PBE+D3(BJ) gives an atomically thin sheet of BiSbTe3 (#10) (2L) a mean nearest-neighbour (NN) spacing of 3.039 angstrom, a geometric thickness (center to center of the outermost atoms) of 17.60 angstrom and a mean layer spacing of 10.09 angstrom.
DFT (r2SCAN) gives D022 VAl3 (I4/mmm) (+4.5% uniaxial strain along [110], other dimensions held) a mean nearest-neighbour (NN) spacing of 2.647 angstrom, a shortest V nearest-neighbour distance of 2.647 angstrom and a longest V–neighbour distance in the first coordination sphere of 2.812 angstrom.
DFT-PBE predicts that the (11-20) surface of Pb3C2Ge (P3m1) (6.0 Å film) has a mean nearest-neighbour (NN) spacing of 2.193 angstrom, a separation of the film's two opposite outermost atomic planes of 5.442 angstrom and a shortest interatomic contact of 1.283 angstrom.
DFT-PBEsol predicts that CdTe (+3.6% (001) biaxial strain, out-of-plane dimension fixed) has a mean nearest-neighbour (NN) spacing of 2.883 angstrom, a shortest Te nearest-neighbour distance of 2.883 angstrom and a longest Te–neighbour distance in the first coordination sphere of 2.883 angstrom.
rev-vdW-DF2 gives WSe2 (R3m) (on the lattice of WS2) a mean nearest-neighbour (NN) spacing of 2.508 angstrom and an avg. NN distance at the Se site (3 neighbors) of 2.509 angstrom.
DFT-PBE gives CsCl-type AlIr (lattice parameters set to AlCu values) a mean nearest-neighbour (NN) spacing of 2.594 angstrom and an avg. NN distance at the Ir site (8 neighbors) of 2.594 angstrom.
DFT-PBEsol gives AsNbSi (#129) (-3.6% (001) biaxial strain, out-of-plane dimension fixed) a mean nearest-neighbour (NN) spacing of 2.528 angstrom, a shortest Nb nearest-neighbour distance of 2.608 angstrom and a longest Nb–neighbour distance in the first coordination sphere of 2.781 angstrom.
DFT-PBEsol gives N4NbZr3 (#221) (lattice parameters set to Ti3NbN4 values) a mean nearest-neighbour (NN) spacing of 2.128 angstrom and an avg. NN distance at the Zr site (6 neighbors) of 2.128 angstrom.